First-principles data

We ran the study of adsorption in HSE06 (starting from r2SCAN+rVV10's structures) on the BeSnP₂(100) surface [I4̄2d] (slab: large) and found that its adsorption energy E_ads of CO calculated with the HSE06 hybrid functional is -0.96 eV.